Formula	Space group	Functional	Result
TiB₂	P3̄m1	r2SCAN	volume of the unit cell 111.4 Å³; number of formula units Z 4; volume per atom 9.280 Å³
Mn₂SrBaF₁₂	R3̄m	PBEsol	unit cell volume (hexagonal axes, 48 atoms) 619.8 Å³